According to PBEsol, trigonal Cd₃Pb₃SSe₅ in P3m1, no. 156 has a unit cell volume of 297.2 Å³, a number of atoms in the cell of 12 and a volume per atom of 24.77 Å³.
At the B3LYP level, AuSe in C2/m (remark: it relaxed far from the starting structure) shows a unit cell volume (8 atoms) of 491.8 Å³ and a volume per atom of 61.48 Å³.
According to r2SCAN+rVV10, rhombohedral As₃Bi₈PbSb₄ in R3m, no. 160 has a unit cell volume (hexagonal axes, Z = 3) of 1515 Å³ and a volume per atom of 31.56 Å³.
According to PBEsol, orthorhombic Co₂MnPt in Pmmm, no. 47 (remark: not the ground state) has a unit cell volume (4 atoms) of 46.19 Å³.
At the PBE+U level, rutile-type vanadium(II) fluoride shows a unit cell volume (6 atoms) of 79.67 Å³ and a volume per atom of 13.28 Å³.
At the PET-OMAD-S (machine-learned potential) level, L21 AlRu₂Ta shows a unit cell volume (Z = 4) of 229.2 Å³.
At the HSE06 level, trigonal Be₂PbTe₄Zn in P3m1, no. 156 shows a unit cell volume of 231.1 Å³ and a number of formula units Z of 1.
At the HSE06+D3 level, monoclinic BCs₃P₂ in C2/c, no. 15 shows a unit cell volume of 828.7 Å³, a number of atoms in the cell of 24 and a volume per atom of 34.53 Å³.
According to r2SCAN, PbBiVO5 in C2/m has a unit cell volume (32 atoms) of 487.4 Å³.
According to LAK, colquiriite-type LiSAF has a unit cell volume of 228.2 Å³, a number of atoms in the cell of 18 and a volume per atom of 12.68 Å³.
At the optB86b-vdW level, CuPt-ordered InGaP2 in R3m shows a unit cell volume (hexagonal axes) of 278.2 Å³ and a number of formula units Z of 3.
According to HSE06, orthorhombic AgCl₅Na₄ in Immm, no. 71 has a unit cell volume of 449.0 Å³ and a number of formula units Z of 2.
According to rev-vdW-DF2, L12 FePt₃ in Pm3̄m, no. 221 has a unit cell volume of 58.74 Å³, a number of atoms in the cell of 4 and a volume per atom of 14.68 Å³.
At the r2SCAN level, tetragonal GaPd₂Sc₃ in P4/mmm, no. 123 shows a unit cell volume (Z = 1) of 109.1 Å³.
At the SOGGA11 level, monoclinic Ba₆S₄Se in C2/m, no. 12 shows a unit cell volume of 818.2 Å³ and a number of atoms in the cell of 22.
According to r2SCAN+rVV10, tetragonal AlSe₂Tl in I4/mcm, no. 140 has a unit cell volume (16 atoms) of 415.0 Å³.